According to r2SCAN, against HSE06's band edges, Ag at the Mg position (Ag_Mg) in ilmenite MgSnO3 has a defect's donor level, below the conduction-band bottom of 2.48 eV, a defect's acceptor level, above the valence-band top of 2.82 eV and a defect's deepest level, from the nearer band edge of 2.03 eV. At the a hydrogen-like model (on r2SCAN's band mass) level, Au at an interstitial site (Au_i) in ordered ZnGa0.75Al1.25O4 (space group P2, no. 3) (remark: a hydrogen-like estimate) shows a defect's donor level, below the conduction-band bottom of 0.05 eV. According to r2SCAN, against HSE06's band edges, Ge at the As position (Ge_As) in LaAsN2 (space group P21/c, no. 14) has a defect's donor level, below the conduction-band bottom of 1.07 eV, a defect's acceptor level, above the valence-band top of 0.71 eV and a defect's deepest level, from the nearer band edge of 0.71 eV. According to r2SCAN+rVV10, against HSE06's band edges, Cu at an interstitial site (Cu_i) in Ga2Se5 (space group C2/m, no. 12) has a defect's donor level, below the conduction-band bottom of 0.64 eV, a defect's acceptor level, above the valence-band top of 1.22 eV and a defect's deepest level, from the nearer band edge of 0.64 eV.